Calculated properties

At the r²SCAN level, Bi4B6O15 (C2/c) shows a shear elastic modulus of 66 GPa and a Young's modulus E of 170 GPa.
According to r²SCAN, NbV2Al2 (C2/m) has an unscreened free-carrier plasma energy ħω_p of 3.30 eV, a smallest principal Drude plasma energy ħω_p of 2.43 eV, a lowest bulk plasmon energy of 18.67 eV, a fraction of incident sunlight absorbed by an opaque specimen of 42 %, a visible transmittance T_vis at a film thickness of 10 nm of 21 % and a width of the hyperbolic region of 0.00 eV.
At the vdW-DF-cx level, Li3NiCoMnO6 (C2) shows a magnetic moment of 0.08 Bohr magnetons per atom.
At the r²SCAN level, Ag6MgS4 (P4_2/nmc) shows an E_hull of 49 meV atom⁻¹, a cohesive energy of 3.15 eV atom⁻¹ and a density of 5.60 g cm⁻³.
According to PBEsol, the (001) surface of Pb4SSe2Te (C2/m) (21.3 Å film) has a calculated Eg of 0.55 eV.
According to HSE06+D3, a two-dimensional structure of In2Ga2Se3Te (Pm) (layer count 1) has an energy of cleavage of 0.12 J/m2.
According to r²SCAN, Ca4GaP (P4/mmm) has an average net Bader charge per Ca atom of 1.31 e, an average net Bader charge per Ga atom of -2.95 e and an average net Bader charge per P atom of -2.31 e.
According to r²SCAN+rVV10, SiSeS (P2_1/c) has a CB effective mass mn* within the layers of 0.80 mₑ, a conduction-band density-of-states effective mass of 2.5 mₑ, an effective density of states for electrons at room temperature of 9.8e+19 cm⁻³, a splitting between the lowest and second-lowest conduction bands of 0.00 eV, an effective hole mass of 2.6 mₑ and a hole effective mass parallel to the layers of 2.5 mₑ.
At the r²SCAN level, NbNi2Rh (Pmmn) shows a partial DOS of Nb 4d states at EF per eV and Nb atom of 0.33, a partial DOS of Ni 3d states at EF per eV and Ni atom of 0.27 and a partial DOS of Rh 4d states at EF per eV and Rh atom of 0.38.
At the strained cells' levels (r²SCAN, without spin-orbit coupling) level, MgSb2Te4 (R-3m) (temperature: 300, bands: hse06, carriers: electrons, doping: 19) shows a deformation potential Ξ of the conduction band of 2.2 eV.
According to r²SCAN+rVV10, MgBrCl (P2_1/m) has a magnitude of the Br quadrupole coupling constant of 18.7 MHz, a highest-frequency Br NQR line of 10.7 MHz, a Vzz(Cl) of -2.58 ×10²¹ V/m², a Cl quadrupolar asymmetry parameter ηQ of 0.44, a magnitude of the Cl quadrupole coupling constant of 5.10 MHz and a highest-frequency Cl NQR line of 2.63 MHz.
According to HISS+SOC, AgHg2InSeS3 (Cm) has an orientationally averaged effective hole mass (harmonic average) of 0.346 mₑ and an energy relative to the composition-weighted average of AgHg2InS4 and AgHg2InSe4 in their Cm forms of 4.669 meV atom⁻¹.
At the r²SCAN level, LaAuZn2Al (Imm2) shows a La 5d orbital occupancy per atom of 2.4, a mean energy of the filled lanthanum 5d states measured from the Fermi level of -2.16 eV, a La 4f orbital occupancy per atom of 0.2, a mean energy of the filled lanthanum 4f states measured from the Fermi level of -1.65 eV, an Au 5d orbital occupancy per atom of 9.6 and a mean energy of the filled gold 5d states measured from the Fermi level of -5.13 eV.
According to r²SCAN+rVV10, NaGeVSe3 (P21/m) has a Js of 0.17 T.
According to r²SCAN, Ca11Mn2N10 (Cm) has a me* along b of 3.3 mₑ and an effective mass of electrons along the crystallographic a axis of 3.3 mₑ.
According to r²SCAN+rVV10, CsNaAg2I4 (I222) has an E_hull of 68 meV atom⁻¹, a cohesive energy of 2.65 eV atom⁻¹, a density of 4.57 g cm⁻³ and a formation energy with SOC of -0.878 eV atom⁻¹.